At the r²SCAN level, LiEuSiO4 (space group P21/c) shows an energy above the convex hull of 5 meV/atom, an energy of cohesion of 5.83 eV per atom and a density of 4.81 g/cc.